Calculated properties

[r2SCAN+U] ZnMn2O4 (I41/amd): NN Mn–O separation = 1.93 angstrom, NN Zn–O separation = 1.97 angstrom
[r2SCAN] MgCdZnO3 (P-3m1, trigonal), under uniaxial strain of -3% in the [0001] direction, other dimensions fixed: strain-induced change in total energy = 9.321 meV atom⁻¹, uniaxial stress σ (positive in tension) = -9.467 GPa
[r2SCAN+rVV10 with HSE06 band edges] rhombohedral Sb2Te2Se (0001)/cubic PbSe (111) interface: VBO (film − the substrate) = -0.347 eV, CBO (film − the substrate) = -0.451 eV
[HSE06, corrected for spin-orbit coupling] Ba6SbB3S12 (P21/c, monoclinic): theoretical VBM–CBM gap = 3.40 eV
[r2SCAN] BaPt2Au (01-18) (R-3m, rhombohedral): γ_surf = 0.78 J/m²
[r2SCAN+U] LiTiO2 (Fddd, orthorhombic): shear modulus = 91.5 GPa, elastic modulus (E) = 224 GPa, Poisson coefficient = 0.23, mass per unit volume = 3.95 g cm⁻³, B = 122 GPa, universal elastic anisotropy (AU) = 0.86; vs lab value: LiTiO2 (Fm-3m): density = 3.8 g/cm³ (powder, cubic, disordered Li and Ti)
[r2SCAN] Sr3Al3TaSi2O14 (P321), (11-20) surface, ending in 2 Sr over 2 O and, on the other side, ending in Al over 2 O: averaged surface energy E_surf = 1.58 J/m², directionally averaged mean tensile surface stress f = -0.3 N/m
[r2SCAN] SrZrP2O8 (P-3, trigonal): enthalpy of formation = -3.10 eV atom⁻¹